Compound  Space group  System  Method  Remark  Result
AgIn5Se8  P-42m  antisite Se on the In sublattice (SeIn), on the 4m position with fractional coordinates 0, 0.5, 0.25  r2SCAN+rVV10 with HSE06 band edges  -  ZPL position for hole capture by a center of charge -1 0.75 eV; classical barrier ΔEb for non-radiative hole capture in the -1 charge state 0.14 eV
Cu10S13Te4  Cm  Te-site vacancy (VTe), Wyck. 2a, frac. coords. 0.7 0 0.47  r2SCAN with HSE06 band edges  further charges may be stable  zero-phonon line (ZPL) for electron capture at q = +1 0.70 eV; relaxation energy E_rel (electron capture, initial charge +1) 0.09 eV; luminescence band maximum for radiative capture of an electron by the defect with charge +1 0.61 eV; emission FWHM at 300 K for electron capture in charge state +1 0.16 eV
O8SnSrV2  C2/c  Li substituting for Sr (Li_Sr)  r2SCAN with HSE06 band edges  further charges may be stable  zero-phonon line (ZPL) for electron capture at q = 0 3.63 eV; relaxation energy E_rel (electron capture, initial charge 0) 0.85 eV; mean phonon energy of the q → q − 1 electron-capture transition with q = 0 80 meV; lower bound to the Huang-Rhys S factor for electron capture at a centre in charge state 0 10.6; classical CC-diagram barrier to nonradiative electron trapping by a defect of charge 0 2.28 eV; luminescence band maximum for radiative capture of an electron by the defect with charge 0 2.78 eV
AsBePSi  Cc  O substituting for As (OAs)  r2SCAN with HSE06 band edges  -  ZPL position for hole capture by a center of charge 0 1.18 eV; Franck–Condon relaxation energy on hole trapping by the 0 charge state 0.94 eV; mean energy of the phonons coupled to hole capture by a centre of charge 0 21 meV; lower bound on the HR factor for hole capture at charge 0 44.6; classical barrier ΔEb for non-radiative hole capture in the 0 charge state 0.02 eV
Ba2YTaO6  I4/m  Ta vacancy  r2SCAN with HSE06 band edges  further charges may be stable  zero-phonon line (ZPL) for electron capture at q = -1 2.64 eV; relaxation energy E_rel (electron capture, initial charge -1) 2.77 eV; mean phonon energy of the q → q − 1 electron-capture transition with q = -1 44 meV; lower bound to the Huang-Rhys S factor for electron capture at a centre in charge state -1 63.4; classical CC-diagram barrier to nonradiative electron trapping by a defect of charge -1 0.00 eV
BaF2O7Si2Y2  P-1  Al substituting for Si (AlSi), atomic position 2i: 0.27, 0.93, 0.22  r2SCAN with HSE06 band edges  further charges may be stable  zero-phonon line (ZPL) for electron capture at q = 0 5.48 eV; relaxation energy E_rel (electron capture, initial charge 0) 1.61 eV; mean phonon energy of the q → q − 1 electron-capture transition with q = 0 60 meV; lower bound to the Huang-Rhys S factor for electron capture at a centre in charge state 0 27.0; classical CC-diagram barrier to nonradiative electron trapping by a defect of charge 0 2.32 eV; luminescence band maximum for radiative capture of an electron by the defect with charge 0 3.87 eV
K2O3Ti  Cmcm  Nb substituting for Ti (NbTi)  r2SCAN with HSE06 band edges  further charges may be stable  ZPL position for hole capture by a center of charge 0 3.98 eV; Franck–Condon relaxation energy on hole trapping by the 0 charge state 0.98 eV; mean energy of the phonons coupled to hole capture by a centre of charge 0 77 meV; lower bound on the HR factor for hole capture at charge 0 12.7; peak emission energy Eem for hole capture at charge 0 (if radiative) 3.00 eV
O5V2  Cmcm  Li at an interstitial site (Li_i)  r2SCAN+rVV10 with HSE06 band edges  -  ZPL position for hole capture by a center of charge 0 2.79 eV; Franck–Condon relaxation energy on hole trapping by the 0 charge state 0.28 eV; peak emission energy Eem for hole capture at charge 0 (if radiative) 2.51 eV; PL FWHM (300 K, hole capture, initial charge 0) 0.28 eV
CdMgTe2  Cm  N substituting for Te (NTe), Wyck. 2a, frac. coords. 0.81 0 0.93  r2SCAN+rVV10 with HSE06 band edges  further charges may be stable  zero-phonon line (ZPL) for electron capture at q = 0 2.19 eV
scheelite-type DyNbO4  -  interstitial Dy (Dy_i)  r2SCAN with HSE06 band edges  -  ZPL position for hole capture by a center of charge +2 3.36 eV; Franck–Condon relaxation energy on hole trapping by the +2 charge state 0.91 eV; mean energy of the phonons coupled to hole capture by a centre of charge +2 65 meV; lower bound on the HR factor for hole capture at charge +2 14.0; classical barrier ΔEb for non-radiative hole capture in the +2 charge state 1.65 eV; peak emission energy Eem for hole capture at charge +2 (if radiative) 2.45 eV
AsGa  -  K substituting for Ga (KGa)  r2SCAN with HSE06 band edges  further charges may be stable  ZPL position for hole capture by a center of charge -2 0.78 eV; mean energy of the phonons coupled to hole capture by a centre of charge -2 15 meV
CaClHO  P63mc  interstitial Cl (Cl_i)  r2SCAN with HSE06 band edges  -  zero-phonon line (ZPL) for electron capture at q = 0 4.68 eV; relaxation energy E_rel (electron capture, initial charge 0) 1.45 eV; luminescence band maximum for radiative capture of an electron by the defect with charge 0 3.23 eV; emission FWHM at 300 K for electron capture in charge state 0 0.78 eV